Simulation summary

Compound & Space group & Method & Theoretical offset of the absorption onset above the band gap [eV] & Photon energy hν at the 10 per micron onset of direct absorption [eV] & Coefficient of direct absorption for 589 nm light [per μm] & Ideal solar cell efficiency for a 0.5 μm thick absorber with direct absorption only [%] \\
\hline
Cu$_2$AuPS$_4$ & I$\bar{4}$2m & r²SCAN shifted to the HSE06 gap & 0.16 & 2.65 & 2.0 & 20.5 \\